compound	symmetry	theory	result
Ba5SnTe6	C2/m, no. 12	r2SCAN+rVV10	hole effective mass at 3° from [10−1] 2.0 m0; hole effective mass at 3° from [101] 4.8 m0; hole effective mass along the b axis 7.0 m0
LiMn2O2(PO4)2	P1	r2SCAN+U	m_h* (5° from c) 1.7 m0; hole effective mass m_h* at 29° from the b* axis 14 m0
Na5Br4Cl	Immm	r2SCAN+rVV10	effective hole mass parallel to a 0.84 m0; hole effective mass along the b axis 3.0 m0
KZrVO5	C2/c	DFT-r2SCAN	hole effective mass along c 0.29 m0; hole effective mass along the b axis 26 m0; m_h* normal to the bc plane 44 m0
KLiZnCl4	P2_1/m, no. 11	r2SCAN+rVV10	hole effective mass along the b axis 0.79 m0; hole effective mass m_h* at 3° from [100] 39 m0
Sr2TmTaO6	P2_1/c, no. 14	DFT-r2SCAN	hole effective mass m_h* at 8° from [100] 4.6 m0; hole effective mass at 8 degrees from the direction perpendicular to the ab plane 5.5 m0; hole effective mass along the b axis 6.7 m0
Na4MnGe2Se6	C2, no. 5	DFT-r2SCAN	hole effective mass at 7 degrees from the direction perpendicular to the ab plane 4.5 m0; hole effective mass along the b axis 5.2 m0; hole effective mass m_h* at 7° from [100] 10 m0
ordered Cs0.5Na0.5BeF3	C2/c, no. 15	DFT-r2SCAN	hole effective mass at 25 degrees from the direction perpendicular to the ab plane 1.4 m0; hole effective mass along the b axis 14 m0; hole effective mass along [10−1] 17 m0
MgCr2F12	P-1, no. 2	r2SCAN+U+rVV10	hole effective mass at 9° from [110] 3.9 m0; m_h* (12° from c) 14 m0; hole effective mass at 10° from [1−10] 38 m0
HoCrO4	I4_122, no. 98	r2SCAN+U	basal-plane hole effective mass 9.1 m0; hole effective mass along c 2.8 m0
NH4RbBr2	I4_1/amd, no. 141	DFT-r2SCAN	basal-plane hole effective mass 3.5 m0; hole effective mass along c 4.0 m0
TlHg2MoF6	Immm, no. 71	r2SCAN+U	effective hole mass parallel to a 1.7 m0; hole effective mass along c 3.5 m0; hole effective mass along the b axis 4.6 m0
Rb3Ca2Br2Cl5	I4/mmm	r2SCAN+rVV10	basal-plane hole effective mass 5.1 m0; hole effective mass along c 21 m0
VS2	R3m, no. 160	r2SCAN+rVV10	basal-plane hole effective mass 1.5 m0; hole effective mass along c 0.77 m0
Eu2Nb2O7	C2/m, no. 12	DFT-r2SCAN	hole effective mass at 6 degrees from the direction perpendicular to the ab plane 20 m0; hole effective mass m_h* at 6° from [100] 23 m0; hole effective mass along the b axis 48 m0
Na2S	Pnma, no. 62	DFT-r2SCAN	effective hole mass parallel to a 0.86 m0; hole effective mass along c 3.2 m0; hole effective mass along the b axis 3.2 m0